Calculated properties

At the PBEsol+U level, MnFeTi2O6 (P1) shows an ε(0) of 23.3.
According to r2SCAN+D3(BJ), CaGa2SiN4 (I-42m) has an ε(0) of 11.2.
At the DFT (PBEsol) level, Ra4SO3 (C2/m) shows an ε(0) of 20.3.
According to DFT (r2SCAN), monoclinic WO3 (P21/c) has an ε(0) of 86.8. In experiments on it, the static permittivity is 300.
At the r2SCAN and r2SCAN+rVV10 level, InGa2Sb3 (Cc) shows an ε(0) of 17.1.
According to DFT (r2SCAN), Mg4Cd2Te3S3 (P1) has an ε(0) of 8.0.